Calculated properties

Formula; Symmetry; Functional; Result
BaZnO2; Cmcm; DFT (r2SCAN); "unit cell volume 247.8 Å³; number of atoms in the cell 16"
Cs2ThBr6; P-3m1; r2SCAN+rVV10; "unit cell volume (9 atoms) 338.4 Å³; volume per atom 37.60 Å³"
CrRhGa2; Fm-3m; DFT (r2SCAN); "unit cell volume 223.2 Å³; number of atoms in the cell 16; volume per atom 13.95 Å³"
NaMnNO4; Pnma; PBE+U; "unit cell volume 296.5 Å³; number of atoms in the cell 28"
SrCa3Pb2Sn2O12; P1; DFT-PBEsol; "unit cell volume 264.9 Å³; number of atoms in the cell 20; volume per atom 13.25 Å³"
SnGeO3; C2/c; MACE-MPA-0 (machine-learned potential); "unit cell volume 621.2 Å³; number of formula units Z 8"
Rb2BrCl; R-3m; r2SCAN+rVV10; "unit cell volume (hexagonal axes) 450.1 Å³; number of atoms in the cell 12"
Al4B4N4AsP3; P-6m2; PBE+D3(BJ); "unit cell volume 228.7 Å³; number of atoms in the cell 16; volume per atom 14.29 Å³"
Bi2O2S; Pnnm; rev-vdW-DF2; unit cell volume (10 atoms) 178.9 Å³
tetragonal spinel LiZnNbO4; P4322; r2SCAN+rVV10; unit cell volume (Z = 4) 305.2 Å³
PbSn3Te2Se2; Cmmm; DFT-PBEsol; unit cell volume (Z = 2) 470.4 Å³
tetragonal LaC2; I4/mmm; DFT-PBE; unit cell volume (6 atoms) 102.7 Å³
In2AlSb3; P3m1; DFT (r2SCAN); unit cell volume (12 atoms) 398.3 Å³
CdZnS2; I-42d; r2SCANh; "unit cell volume 355.4 Å³; number of formula units Z 4"
LuNiB4; Cmmm; DFT-PBE; "unit cell volume 223.0 Å³; number of atoms in the cell 24"
SrHfS4; C2/m; r2SCAN+rVV10; "unit cell volume 543.1 Å³; number of atoms in the cell 24"
YVCu2Si4; P4mm; DFT-PBEsol; "unit cell volume 118.2 Å³; number of formula units Z 1"
HfAuZn2; F-43m; SCAN; "unit cell volume 260.0 Å³; number of atoms in the cell 16"
ScPo; P63/mmc; DFT (LDA); unit cell volume (4 atoms) 106.1 Å³
hunchunite (Au2Pb); -; DFT (r2SCAN); "unit cell volume 520.3 Å³; number of atoms in the cell 24; volume per atom 21.68 Å³"
hexagonal CdTe; -; MACE-MPA-0 (machine-learned potential); "unit cell volume (Z = 2) 147.4 Å³; volume per atom 36.86 Å³"
InSeS; C2/m; PET-MAD-S 1.6+D3(BJ) (machine-learned potential); "unit cell volume 277.5 Å³; number of atoms in the cell 12"
Ra2VCl6; P21/c; r2SCAN+U+rVV10; unit cell volume (Z = 2) 474.3 Å³
NbN; Fm-3m; DFT-PBEsol; unit cell volume (8 atoms) 83.90 Å³
ZnGeTeO6; P-31c; DFT (r2SCAN); "unit cell volume (Z = 2) 194.0 Å³; volume per atom 10.78 Å³"
Pt2CuAl3; P-3m1; TM; "unit cell volume 82.54 Å³; number of formula units Z 1"
TiV2AlC2; P63/mmc; DFT (r2SCAN); "unit cell volume 135.8 Å³; number of atoms in the cell 12"
Nb4Ru; C2/m; MACE-MPA-0 (machine-learned potential); "unit cell volume 172.7 Å³; number of formula units Z 2; volume per atom 17.27 Å³"
NiCrBr4; Pc; r2SCAN+U+rVV10; "unit cell volume 298.7 Å³; number of formula units Z 2"
IrBe4Al; F-43m; r2SCAN+rVV10; unit cell volume (Z = 4) 225.4 Å³
Ba2Pd2Se3S; Pm; PET-OMat-S+D3(BJ) (machine-learned potential); "unit cell volume 217.1 Å³; number of atoms in the cell 8; volume per atom 27.14 Å³"
Ir4Co; I4/m; DFT-PBEsol; "unit cell volume 133.9 Å³; number of formula units Z 2"